Calculated properties

formula	space group	system	method	lowest optical phonon frequency at Γ (imaginary shown as negative) [cm⁻¹]
Bi4O7	P-1	+2% biaxial strain in the (001) plane, other dimensions held	PBEsol	37.54